First-principles data

- ordered inverse spinel lithium iron(II) chloride: r2SCAN+U+rVV10 crystallographic density D_x 2.56 g/cc, formation energy with respect to competing phases -2 meV atom⁻¹
- Ge₁₅Sb₁₂Se₄₇Te₂₆ glass: r2SCAN+rVV10 (remark: a learned potential made the glass) mass density ρ_m 4.92 g/cc